Calculated properties

Task: estimate the DFT-PBE result for ReMoP₂ (P3̄m1, no. 164).
Answer: conventional cell volume 57.75 Å³, number of atoms in the cell 4 and volume per atom 14.44 Å³

Q: What does rSCAN give for Ta (tantalum) (Im3̄m, no. 229)?
A: The conventional cell volume (2 atoms) is 36.13 Å³.

Q: What does DFT (r2SCAN) give for Au₂RaCl₆ (Immm, no. 71)?
A: The conventional cell volume (18 atoms) is 515.5 Å³.

Task: estimate the r2SCAN+D3(BJ) result for COS (carbonyl sulfide) (R3m, no. 160).
Answer: conventional cell volume (hexagonal axes) 183.4 Å³ and number of formula units Z 3

Task: estimate the r2SCAN+rVV10 result for Na2ZnTe2 (Ibam).
Answer: conventional cell volume (20 atoms) 564.6 Å³

Task: estimate the PET-MAD-S 1.6 (machine-learned potential) result for Mg₄Ca₄Si₃Ge (I4mm, no. 107).
Answer: conventional cell volume 560.5 Å³ and number of formula units Z 2

Q: What does DFT (r2SCAN) give for BeNiSi (Pnma, no. 62)?
A: The conventional cell volume is 122.5 Å³ and the number of atoms in the cell is 12.

Q: What does MACE-MPA-0 (machine-learned potential) give for Fe₈V₃Mg (R3m, no. 160)?
A: The conventional cell volume (hexagonal axes, 36 atoms) is 449.3 Å³.

Q: What does DFT-PBE give for W (tungsten) (Im3̄m, no. 229)?
A: The conventional cell volume is 32.22 Å³ and the number of atoms in the cell is 2.

Q: What does r2SCAN+rVV10 give for PuKH₂Br₈ (P1̄, no. 2)?
A: The conventional cell volume is 374.4 Å³, the number of formula units Z is 1 and the volume per atom is 31.20 Å³.

Q: What does PET-MAD-S 1.6 (machine-learned potential) give for titanium dioxide-II (Pbcn, no. 60)?
A: The conventional cell volume is 122.7 Å³, the number of atoms in the cell is 12 and the volume per atom is 10.22 Å³.

Task: estimate the r2SCAN+SOC result for NbHf₄N₄ (I4/m, no. 87).
Answer: conventional cell volume (Z = 2) 225.8 Å³

Q: What does HSEsol+SOC give for BeMg₂O₃ (Cc, no. 9)?
A: The conventional cell volume is 234.2 Å³, the number of formula units Z is 4 and the volume per atom is 9.757 Å³.

Task: estimate the r2SCAN+U result for CoCaGe₂O₆ (C2/c, no. 15).
Answer: conventional cell volume (40 atoms) 478.8 Å³ and volume per atom 11.97 Å³

Task: estimate the DFT (r2SCAN) result for TiMn2B4 (Immm).
Answer: conventional cell volume (Z = 2) 119.3 Å³ and volume per atom 8.525 Å³

Q: What does DFT (r2SCAN) give for GaNi₆Si (P4/mmm, no. 123)?
A: The conventional cell volume is 85.92 Å³, the number of atoms in the cell is 8 and the volume per atom is 10.74 Å³.

Q: What does DFT (r2SCAN) give for CrCe₆Si₂S₁₄ (P1, no. 1)?
A: The conventional cell volume (23 atoms) is 524.6 Å³ and the volume per atom is 22.81 Å³.

Task: estimate the DFT (r2SCAN) result for RaNi12B6 (R-3m).
Answer: conventional cell volume (hexagonal axes, 57 atoms) 601.9 Å³ and volume per atom 10.56 Å³

Task: estimate the DFT (LDA) result for vacancy-ordered double perovskite cesium tellurium bromide.
Answer: conventional cell volume 1177 Å³, number of formula units Z 4 and volume per atom 32.71 Å³

Q: What does DFT (r2SCAN) give for Ta₆S (P1̄, no. 2)?
A: The conventional cell volume is 244.6 Å³ and the number of atoms in the cell is 14.

Q: What does PET-MAD-S 1.6 (machine-learned potential) give for Sn₃GeTe₄ (R3m, no. 160)?
A: The conventional cell volume (hexagonal axes) is 770.6 Å³ and the number of formula units Z is 3.

Q: What does hybrid DFT (HSE06) give for NbTaZnO₆ (P4₂nm, no. 102)?
A: The conventional cell volume is 206.3 Å³ and the number of atoms in the cell is 18.

Task: estimate the r2SCAN+D3(BJ) result for dehydroxylated pyrophyllite (Al₂Si₄O₁₁).
Answer: conventional cell volume (17 atoms) 216.9 Å³

Task: estimate the PET-OMat-S (machine-learned potential) result for AgCaSb (P6̄m2, no. 187).
Answer: conventional cell volume 237.3 Å³, number of formula units Z 3 and volume per atom 26.37 Å³

Q: What does PET-OMat-S (machine-learned potential) give for Ga3SnCN3 (Pm)?
A: The conventional cell volume (8 atoms) is 103.9 Å³ and the volume per atom is 12.99 Å³.

Task: estimate the DFT (r2SCAN) result for AuYbSb (P6₃mc, no. 186).
Answer: conventional cell volume 144.5 Å³ and number of formula units Z 2

Task: estimate the r2SCAN+rVV10 result for Ba₇Se₅S (Cmcm, no. 63).
Answer: conventional cell volume (52 atoms) 1912 Å³

Task: estimate the PET-OMat-S (machine-learned potential) result for Rh₂Ti (Cmmm, no. 65).
Answer: conventional cell volume 174.2 Å³, number of atoms in the cell 12 and volume per atom 14.52 Å³

Q: What does vdW-DF give for SnGe₂ (Pnnm, no. 58)?
A: The conventional cell volume is 162.0 Å³ and the number of formula units Z is 2.

Task: estimate the MACE-MPA-0 (machine-learned potential) result for PbSb2O6-type calcium metaantimonate (P3̄1m, no. 162).
Answer: conventional cell volume (9 atoms) 125.0 Å³ and volume per atom 13.89 Å³

Q: What does DFT (r2SCAN) give for ordered Zn₀.₂Mg₀.₈Se₀.₂Te₀.₈ (Imm2, no. 44)?
A: The conventional cell volume (20 atoms) is 621.0 Å³.

Task: estimate the DFT (r2SCAN) result for In₃Sr₂Ge (Pmm2, no. 25).
Answer: conventional cell volume (6 atoms) 183.7 Å³